DFT results

Q: What does PBE0 give for monoclinic sodium hexafluoroaluminate?
A: The unit cell volume (Z = 2) is 236.4 Å³.

Task: estimate the r2SCAN+rVV10 result for beta-NaFeO2-type lithium thioindate.
Answer: volume of the unit cell (16 atoms) 360.6 Å³ and volume per atom 22.54 Å³

Q: What does r²SCAN give for HfFe<sub>2</sub>Al (#225)?
A: The volume of the conventional unit cell (Z = 4) is 213.0 Å³.

Q: What does r²SCAN give for CsSc<sub>4</sub>SnO<sub>2</sub>Te<sub>2</sub> (#123)?
A: The unit cell volume (Z = 1) is 244.1 Å³.

Q: What does PET-OMat-S (machine-learned potential) give for IrPd<sub>3</sub>Ge<sub>2</sub>Si<sub>2</sub> (#99)?
A: The conventional cell volume (8 atoms) is 120.6 Å³ and the volume per atom is 15.08 Å³.

Q: What does r²SCAN give for V<sub>6</sub>PtGa<sub>5</sub> (#71)?
A: The volume of the conventional unit cell is 343.0 Å³ and the number of formula units Z is 2.

Task: estimate the HSE result for BaAg<sub>2</sub>GeS<sub>4</sub> (#121).
Answer: volume of the unit cell (16 atoms) 382.6 Å³

Q: What does r2SCAN+U give for ZnFeF<sub>4</sub> (#65)?
A: The volume of the conventional unit cell (12 atoms) is 142.6 Å³.

Task: estimate the r2SCAN+rVV10 result for NbSeO4 (P21/c).
Answer: volume of the conventional unit cell 368.4 Å³ and number of atoms in the cell 24

Task: estimate the r2SCAN+D4+SOC result for HgCu5 (P-62m).
Answer: unit cell volume 76.77 Å³ and number of formula units Z 1

Task: estimate the GGA-PBEsol result for WRh2Co (Ama2).
Answer: volume of the unit cell (Z = 4) 209.2 Å³

Task: estimate the PBEsol+U result for ScZnInO<sub>4</sub> (#160).
Answer: cell volume (hexagonal axes) 260.5 Å³ and number of atoms in the cell 21

Task: estimate the AM05 result for Ta<sub>2</sub>O<sub>5</sub> (tantalum pentoxide) (#12).
Answer: cell volume V (14 atoms) 253.6 Å³

Task: estimate the r2SCAN+rVV10 result for AgScF<sub>6</sub> (#2).
Answer: unit cell volume (8 atoms) 106.5 Å³

Q: What does SOGGA11 give for Y<sub>2</sub>Ti<sub>2</sub>GeSi (#99)?
A: The volume of the conventional unit cell is 131.1 Å³ and the number of atoms in the cell is 6.

Q: What does GGA-PBEsol give for NaAuC2 (P4/mmm)?
A: The cell volume V (4 atoms) is 71.83 Å³.

Task: estimate the r2SCAN+rVV10 result for NaOH (sodium hydroxide) (#11).
Answer: unit cell volume (Z = 2) 58.20 Å³ and volume per atom 9.700 Å³

Q: What does BEEF-vdW give for VW<sub>3</sub> (#139)?
A: The cell volume is 124.0 Å³ and the number of formula units Z is 2.

Q: What does SCAN give for In<sub>2</sub>AsSb (#156)?
A: The volume of the conventional unit cell (4 atoms) is 125.0 Å³.

Q: What does GGA-PBEsol give for HfZr<sub>2</sub>N<sub>3</sub> (#194)?
A: The volume of the unit cell is 139.7 Å³ and the number of formula units Z is 2.

Q: What does rev-vdW-DF2 give for Sn<sub>2</sub>S<sub>3</sub>Se (#8)?
A: The unit-cell volume is 572.7 Å³ and the number of formula units Z is 4.

Q: What does r²SCAN give for TaO2 (I41/a)?
A: The unit cell volume is 1124 Å³ and the number of formula units Z is 32.

Task: estimate the r²SCAN result for β-tin germanium.
Answer: unit cell volume (4 atoms) 74.64 Å³

Task: estimate the MACE-MPA-0 (machine-learned potential) result for Cr2Fe5 (I4/mmm).
Answer: volume of the conventional unit cell 165.3 Å³ and number of atoms in the cell 14

Q: What does PBE+U give for BaCr2V2O8 (P1)?
A: The volume of the conventional unit cell (Z = 1) is 177.6 Å³.

Task: estimate the r²SCAN result for MgF<sub>2</sub> (magnesium fluoride) (#205).
Answer: volume of the unit cell 120.2 Å³ and number of formula units Z 4

Q: What does PET-OMAD-S (machine-learned potential) give for KTlBa2Br6 (R3)?
A: The volume of the unit cell (hexagonal axes) is 1233 Å³ and the number of atoms in the cell is 30.

Q: What does r²SCAN give for CaBe<sub>2</sub>N<sub>2</sub> (#140)?
A: The volume of the conventional unit cell is 424.4 Å³, the number of atoms in the cell is 40 and the volume per atom is 10.61 Å³.

Task: estimate the r²SCAN result for Pt<sub>5</sub>Si<sub>4</sub> (#11).
Answer: unit-cell volume (Z = 2) 275.6 Å³

Task: estimate the rigid-ion Morse (force field) result for Ca6ZrO8 (Fm-3m).
Answer: unit cell volume (Z = 4) 873.0 Å³

Task: estimate the r²SCAN result for MgScIrSi (#216).
Answer: unit cell volume 245.6 Å³, number of atoms in the cell 16 and volume per atom 15.35 Å³

Q: What does PW91 give for YP (yttrium phosphide) (#225)?
A: The unit-cell volume (8 atoms) is 182.0 Å³.